Calculated properties

## orthorhombic AuCoFe2 (Pmmm)
DFT-PBE results
remark: another spin order may be lower
magnetic moment: 7.04 μB per formula unit